AgSbTeO6 in P-31c
functional: r2SCAN
electron polaron coupling constant α: 1.42
polaron binding energy for electrons: 69 meV
electron polaron effective mass: 0.44 mₑ

La2Ir in P4_2/mnm
functional: r2SCAN
CIELAB lightness: 72
CIELAB red-green coordinate a*: 17
b* value: 9
CIELAB chroma C*: 19

Ga3AlAs2Sb2 in P1, neutral Ga-on-As antisite defect (Ga_As) (next to 1 Al and 3 Ga), relative to the pure elements, supercell of 32 atoms
functional: r2SCAN+D4
remark: doubtful: it includes the strain energy of another functional's geometry
energy of formation: 2.00 eV

CuBS2 in I-42d, at T = 300 K
functional: r2SCAN
κL: 12 W/(m·K)
isotopically pure κph: 12 W/(m·K)
lattice thermal conductivity of a polycrystal with 100 nm grains: 4.5 W/(m·K)
phononic thermal diffusivity: 5.0 mm²/s
heat capacity at constant volume (Cv): 2.31 MJ/(m³ K)
heat-capacity-weighted relative anharmonic linewidth (% of phonon frequency): 1.6

Fe2P-type Pd2Ge
functional: r2SCAN
average linear thermal expansion coefficient at 300 K: 14.3 ppm/K
mean αL (300–1000 K): 14.8 ppm/K
fully quasi-harmonic thermal expansion coefficient at 300 K: 16.6 ppm/K
electronic component αe of the coefficient of thermal expansion: 0.1 ppm/K
thermodynamic Gruneisen parameter (300 K): 2.63
isochoric temperature derivative of pressure at 300 K: 6.9 MPa/K

Fe7Si in Pm-3, (221) face
functional: r2SCAN
surface formation energy: 2.17 J m-2

monolayer GeS on RhTe2
functional: r2SCAN+rVV10
Wad (unrelaxed): 0.356 J m-2
interfacial separation d_int: 3.17 Å
contact work function: 5.17 eV
E_vac(with sheet) − E_vac(without sheet): -0.243 eV

Mg3ZnTe4 in P-43m
functional: r2SCAN and r2SCAN+rVV10
largest electro-optic tensor element rij: 2.16 pm/V
max. electro-optic FOM (n³r): 28.4 pm/V
largest electro-optic n³r normalised to the permittivity along the field: 3.56 pm/V
RI: 2.36

CaMnF5 in C2/c, Zn on the Mn site (Zn_Mn), 1/4 substitution
functional: HSE06
remark: not the ground state
calculated energy separation between the highest filled and lowest empty states: 0.383 eV
net μ_spin per cell: 11 μ_B
maximum atom-resolved spin moment: 3.232 μ_B

ZnFeP2O7 in P-1, at T = 600 K
functional: r2SCAN+U
frequency at 50% cumulative lattice thermal conductivity for 100 nm grains: 84 cm^-1
frequency at 90% cumulative lattice thermal conductivity for 100 nm grains: 478 cm^-1

Li2AgCl3 in Immm
functional: PET-MAD-S 1.6 (machine-learned potential)
lowest ω_opt(Γ) (< 0 if imaginary): -95.38 cm^-1

Zr4RhCu in P4/mmm
functional: r2SCAN
average QTAIM atomic volume of Zr: 17.9 Å^3
average QTAIM atomic volume of Rh: 23.0 Å^3
average QTAIM atomic volume of Cu: 20.0 Å^3

YZn12 in I4/mmm
functional: r2SCAN
product of resistivity and electron mean free path along the least favourable axis: 20.5 ×10⁻¹⁶ Ω m²

SrAg7Zn5 in Imm2
functional: r2SCAN
CIELAB lightness: 91
CIELAB red-green coordinate a*: 0.00
b* value: 3
CIELAB chroma C*: 3

molybdenite (MoS2) in P6_3/mmc
functional: GW (G0W0 from r2SCAN)
calculated E_gap: 1.40 eV

Rb3UTe4 in P2/c
functional: r2SCAN+rVV10
average QTAIM atomic volume of Rb: 31.0 Å^3
average QTAIM atomic volume of U: 22.5 Å^3
average QTAIM atomic volume of Te: 54.7 Å^3

LaAg2Zn in Cmcm
functional: r2SCAN
imaginary part of the interband dielectric function at 0.5 eV: 81
imaginary part of the interband dielectric function at 0.75 eV: 53
imaginary part of the interband dielectric function at 1 eV: 39
imaginary part of the interband dielectric function at 1.25 eV: 27
imaginary part of the interband dielectric function at 1.5 eV: 19
imaginary part of the interband dielectric function at 2 eV: 11

NiIrSb in P4/nmm
functional: r2SCAN
CIELAB lightness: 77
CIELAB red-green coordinate a*: 1
b* value: 4
CIELAB chroma C*: 4

CaP in P-62m, Se on the P site (Se_P), Wyckoff site 4h, x = 1/3, y = 2/3, z = 0.2
functional: HSE06
remark: further charges may be stable
(0/-1) acceptor level above the valence band: 0.22 eV
(0/-1) acceptor level below the conduction band: 0.79 eV

PtF4 in Fdd2, at T = 300 K
functional: r2SCAN
intragrain lattice thermal conductivity along a for a grain size of 100 nm: 2.8 W/(m·K)
lattice contribution to the thermal conductivity along b within one grain of size 100 nm: 3.6 W/(m·K)
grain-interior phonon thermal conductivity parallel to c at 100 nm grain size: 1.8 W/(m·K)

arsenopyrite-type RhSb2, Sn on the Sb site (Sn_Sb), 4e (0.16, 0.14, 0.83), under optimal growth conditions for forming this defect
functional: r2SCAN with HSE06 band edges
formation energy at the VBM for charge state 0: 0.30 eV
formation energy at the VBM for charge state -1: 0.30 eV

SrGa6 in P4/mmm
functional: r2SCAN+SOC
mean atomic volume: 20.8 Å³/atom

PdPtIn2 in Fm-3m, neutral Pd-site vacancy (V_Pd)
functional: r2SCAN
change in net magnetic moment per vacancy: 0.00 μ_B

Ti4Si3Ge in P2/m, +4.5% [100] uniaxial strain, lateral dimensions fixed
functional: WC
calculated E_gap: 0.00 eV

Y3Mg3Rh2Cu in P-62m
functional: r2SCAN
N_4d(EF) of Y in states/(eV·Y atom): 0.99
N_4d(EF) of Rh in states/(eV·Rh atom): 0.32
N_3d(EF) of Cu in states/(eV·Cu atom): 0.083

BaGaAsO in P6_3mc, negative charge carriers (e⁻)
functional: HSE06 + SOC
peak thermoelectric power factor per relaxation time at 300 K: 8.1 ×10¹⁰ W/(m K² s)
peak thermoelectric power factor per relaxation time at 600 K: 17 ×10¹⁰ W/(m K² s)
peak thermoelectric power factor per relaxation time at 900 K: 24 ×10¹⁰ W/(m K² s)

Ni2GaAlS5 in R3m
functional: r2SCAN+rVV10
ρ_calc: 3.94 g cm⁻³
E_compound − E_competing phases: 59 meV atom⁻¹
cohesive energy: 4.30 eV/atom
total DOS at the Fermi energy: 0.33 per eV per atom

La3ZnAlS7 in P6_3, Zn-site vacancy (V_Zn)
functional: DD-RSH-CAM
remark: further charges may be stable
(+2/0) transition level above the valence band: 1.06 eV
(+2/0) transition level below the conduction band: 2.63 eV
(0/-2) transition level above the valence band: 1.27 eV
(0/-2) transition level below the conduction band: 2.42 eV

FeZn2 in I4_1/amd, (001) face, 21.8 Å thick film
functional: r2SCAN
surface formation energy: 1.90 J m-2

Ag2CdO4 in I4_1/a, Cd-site vacancy (V_Cd), μi fixed by the host's decomposition phases
functional: r2SCAN with HSE06 band edges
remark: further charges may be stable
midgap formation energy: 4.76 eV

WTiSe3Te in P3m1, -4.5% biaxial strain in the (0001) plane, other dimensions held
functional: r2SCAN+D3(BJ)
lowest ω_opt(Γ) (< 0 if imaginary): 18.55 cm^-1

Be5Ti in P6/mmm
functional: HSE06
calculated E_gap: 0.00 eV